Simulation summary

| Compound | Symmetry | System | Functional | Remark | Formation energy (EF = Eg/2) [eV] |
|---|---|---|---|---|---|
| CsAs2Se3 | #62 | Sb-for-Se substitution (SbSe), growth environment most conducive to this defect, lattice site 4c (0.09, 0.25, 0.59) | r2SCAN+rVV10 with HSE06 band edges | - | 1.60 |
| SnCdCu2TeSe3 | #8 | N-for-Te substitution (NTe), defect formation energy minimized over growth conditions | r2SCAN+rVV10 with HSE06 band edges | - | 2.90 |
| RuBiSe | #14 | Sb-for-Se substitution (SbSe), defect formation energy minimized over growth conditions | r2SCAN with HSE06 band edges | - | 0.51 |
| In4CdAs4Se | #160 | Tb-for-Cd substitution (TbCd), defect formation energy minimized over growth conditions | r2SCAN+rVV10 with HSE06 band edges | - | 0.97 |
| gallium(III) nitride (GaN) | - | Tm substituting for Ga, growth conditions giving the lowest defect formation energy | r2SCAN with HSE06 band edges | - | 1.52 |
| Ca3BN3 | #123 | C-for-N substitution (CN), Wyckoff position 2g (0, 0, 0.33), chemical potential limit giving the lowest defect formation energy | r2SCAN with HSE06 band edges | - | 0.55 |
| Sb2S3 | C2/m | P on S's site, site 4i at 0.29 0 0.37, in the growth that favours it most | r2SCAN+rVV10 with HSE06 band edges | further charges may be stable | 1.08 |
| calcio-olivine (dicalcium silicate) | - | Si self-interstitial (Si_i), defect formation energy minimized over growth conditions | r2SCAN with HSE06 band edges | further charges may be stable | 2.93 |
| chalcopyrite ZnSiSb2 | - | Zn-site vacancy (VZn), defect formation energy minimized over growth conditions | r2SCAN+rVV10 with HSE06 band edges | - | 0.67 |
| ordered BaSe0.25S0.75 | #65 | vanadium-for-Ba substitution, Wyckoff site 4j, x = 0, y = 0.25, z = 0.5, optimal growth conditions for forming the defect | r2SCAN+rVV10 with HSE06 band edges | - | 1.90 |
| SnBaS3 | #62 | La-for-Ba substitution (LaBa), defect formation energy minimized over growth conditions | r2SCAN+rVV10 with HSE06 band edges | further charges may be stable | -0.33 |
| HgBaSe2 | #26 | Se-on-Hg antisite (SeHg), Wyckoff site 2b, x = 0.5, y = 0.35, z = 0.84, growth conditions minimizing the defect formation energy | r2SCAN+rVV10 with HSE06 band edges | further charges may be stable | 0.86 |
| BaCl2·H2O | #62 | K-for-Ba substitution (KBa), defect formation energy minimized over growth conditions | r2SCAN with HSE06 band edges | further charges may be stable | -0.37 |
| Ag3LaP2S8 | #15 | Cl-for-S substitution (ClS), 8f site at (0.14, 0.25, 0.31), most favorable growth conditions for the defect | r2SCAN with HSE06 band edges | further charges may be stable | 1.53 |
| SiAs4Se8 | F-43m | F on Se's site, site 16e at 0.12 0.12 0.12, in the growth that favours it most | r2SCAN+rVV10 with HSE06 band edges | - | 0.51 |
| Ca5SeS4 | C2/m | S on Se's site, in the growth that favours it most | r2SCAN with HSE06 band edges | - | -0.05 |
| NaCa2Si3O9H | #2 | Ca-site vacancy (VCa), Wyckoff position 2i (0.36, 0.42, 0.15), at the chemical potential limit that most favours the defect | r2SCAN with HSE06 band edges | - | 1.53 |
| PbNaB5O9 | #14 | Si-for-B substitution (SiB), at (0.33, 0.11, 0.73), Wyckoff 4e, for the growth condition that minimizes the defect's E_f | r2SCAN with HSE06 band edges | further charges may be stable | 0.80 |
| Sc2SrS4 | #62 | S-site vacancy (VS), growth environment most conducive to this defect, lattice site 4c (0.38, 0.25, 0.53) | r2SCAN with HSE06 band edges | further charges may be stable | 0.32 |
| Al2SbAs | I-42d | Mg on Al's site, in the growth that favours it most | r2SCAN+rVV10 with HSE06 band edges | - | 0.39 |
| CuPt2S4 | P2/m | Se on S's site, site 2n at 0.24 0.5 0.78, in the growth that favours it most | r2SCAN with HSE06 band edges | - | 0.02 |
| Bi2TeS2 | #160 | F-for-S substitution (FS), Wyckoff 3a (0, 0, 0.83), at the chemical potential limit that most favors the defect | r2SCAN+rVV10 with HSE06 band edges | - | 0.21 |
| ilmenite-type TiSnO3 | R-3 | Sb on Sn's site, in the growth that favours it most | r2SCAN+rVV10 with HSE06 band edges | further charges may be stable | 1.04 |
| Mg2SiO4 | P-3m1 | Li on Mg's site, site 3f at 0.5 0 0.5, in the growth that favours it most | r2SCAN with HSE06 band edges | further charges may be stable | 0.04 |
| ordered In0.5Al0.5Sb | #160 | Mg-for-In substitution (MgIn), defect formation energy minimized over growth conditions | r2SCAN+rVV10 with HSE06 band edges | - | 0.15 |
| CuLuSrS3 | #63 | N-for-S substitution (NS), growth environment most conducive to this defect, lattice site 4c (0, 0.93, 0.25) | r2SCAN with HSE06 band edges | further charges may be stable | 2.45 |
| ordered Sb2Se0.75S2.25 | #2 | Sn-for-Sb substitution (SnSb), Wyckoff position 2i (0.14, 0.82, 0.53), at the chemical potential limit that most favours the defect | r2SCAN+rVV10 with HSE06 band edges | - | 0.29 |
| BaAsSe3 | #14 | P-for-Se substitution (PSe), at (0.36, 0.5, 0.27), Wyckoff 4e, for the growth condition that minimizes the defect's E_f | r2SCAN+rVV10 with HSE06 band edges | - | 2.33 |
| ordered Ga1.75Al0.25O3 | #2 | Pm-for-Ga substitution (PmGa), Wyckoff position 2i (0.28, 0.04, 0.04), at the chemical potential limit that most favours the defect | r2SCAN with HSE06 band edges | - | 2.04 |
| Hg2Ge2AsP3 | #5 | C-for-P substitution (CP), Wyckoff site 2b, x = 0, y = 0.27, z = 0.5, growth conditions minimizing the defect formation energy | r2SCAN with HSE06 band edges | - | 2.65 |
| Y2TeSe2 | Immm | F on Te's site, in the growth that favours it most | r2SCAN+rVV10 with HSE06 band edges | - | 1.17 |
| zirconia (ZrO2) | #137 | Sr-for-Zr substitution (SrZr), defect formation energy minimized over growth conditions | r2SCAN with HSE06 band edges | further charges may be stable | 1.23 |